Calculated properties

Compound; Symmetry; Theory; Remark; Result
Fe2VAl; P4/mmm; r2SCANh; -; total magnetic moment 1.09 μB/formula unit
Mn2CoNi2; I4/mmm; r2SCAN meta-GGA; -; total magnetic moment per formula unit 10.08 μB
SrLa6Al2ThN6; Amm2; r2SCAN meta-GGA; -; total magnetic moment 0.00 μB per formula unit
OsInGa2; P-42_1m; r2SCAN+rVV10; -; net magnetic moment 0.00 μB/formula unit
V10Ge7; P-31m; r2SCAN meta-GGA; -; total magnetic moment per formula unit 1.70 μB
MnCo2Sn; Fm-3m; WC; -; total spin moment 5.02 μB/formula unit
Rb3YF6; R3; r2SCAN meta-GGA; -; magnetic moment 0.00 μB per formula unit
TiV3In2Si2; P3m1; MVS; another spin order may be lower; net magnetic moment 1.28 μB/formula unit
BiZr2O2; I4/mmm; r2SCAN meta-GGA; -; magnetic moment 0.00 μB per formula unit
Pb2Mn2PAs; Pmm2; MS2; -; magnetic moment 0.00 μB per formula unit
Ti6Si2P; P-62m; r2SCAN meta-GGA; -; magnetic moment per formula unit 0.00 μB
Eu2Pd2Al; Fdd2; WC; another spin order may be lower; net magnetic moment 13.92 μB per formula unit
MnIr4Ge6; I-42m; HSE06 hybrid DFT; not the ground state; magnetic moment 4.85 μB per formula unit
Li2GaAlS4; I-4; HSE06 hybrid DFT; -; magnetic moment per formula unit 0.00 μB
CuCo2Sn; P4/mmm; DFT (PBEsol); another spin order may be lower; net magnetic moment 1.19 μB per formula unit
Sn4As3; R3m; r2SCAN+rVV10; -; total spin moment per formula unit 0.00 μB
U4Si3; C2/m; DFT (PBE); -; magnetic moment 0.00 μB per formula unit
CsMnN2; Fd-3m; r2SCAN+rVV10; -; magnetic moment 0.00 μB per formula unit
CoGaSn2Sb3; R-3m; r2SCAN+rVV10; the magnetic order is undecided; net magnetic moment 0.24 μB per formula unit
ScSiTe; P4/nmm; r2SCAN+D4; -; net magnetic moment 0.00 μB per formula unit
cubic Heusler MnNi2Ga; -; r2SCAN+SOC; -; total magnetic moment 4.70 μB per formula unit
MnZrF8; Cmmm; r2SCAN meta-GGA; -; total spin moment 0.00 μB/formula unit
Mn4O7F; P1; r2SCAN+U; -; net magnetic moment 13.00 μB per formula unit
erbium monosulfide; P6_3/mmc; DFT (PBE); another spin order may be lower; net magnetic moment 2.35 μB per formula unit
Bi2Ge2S5; P-3m1; r2SCAN+rVV10; -; magnetic moment 0.00 μB per formula unit
YInAl2; P4/mmm; r2SCAN meta-GGA; -; total spin moment per formula unit 0.00 μB
NaMnGeF7; Pnn2; r2SCAN meta-GGA; -; total magnetic moment per formula unit 0.00 μB
Gd2ZnP3; Pnma; PBE+U; -; total spin moment 0.00 μB per formula unit
Na3Li2AlSi2O8; Cmce; r2SCAN meta-GGA; -; magnetic moment 0.00 μB per formula unit
Sr2Co2O5; P4/mmm; DFT (PBEsol); other calculations of this phase find no net moment; total magnetic moment 3.27 μB per formula unit
Co2Fe2Ni3; Cm; DFT (PBEsol); another spin order may be lower; total magnetic moment 10.19 μB/formula unit
Ti2GeO2; C2/m; DFT (PBEsol); -; net moment 0.00 μB/formula unit